When orthorhombic V2Co (Fmmm, No. 69) is calculated with DFT (r2SCAN), the computed band gap is 0.00 eV.